We ran r2SCAN on CuLaGe (P$\bar{6}$m2, #187) and found that its volume of the unit cell is 66.14 Å³ and its number of formula units Z is 1.
We ran r2SCAN on Cr$_{3}$GeC$_{6}$Te$_{2}$ (P$\bar{6}$m2, #187) and found that its volume of the unit cell (12 atoms) is 203.0 Å³.
When K2Zr3Cl9 (C2/m) is calculated with r2SCAN+rVV10, the volume of the unit cell is 1485 Å³ and the number of formula units Z is 4.
We ran PBEsol on cubic perovskite strontium stannate and found that its volume of the unit cell (5 atoms) is 67.21 Å³.